DFT results

trigonal CoPt2 in P-3m1, no. 164
functional: r2SCAN
crystal density: 17.56 g/cm³
E_compound − E_competing phases: 41 meV/atom
energy of cohesion: 5.48 eV atom⁻¹
density of states at the Fermi level: 0.84 per eV per atom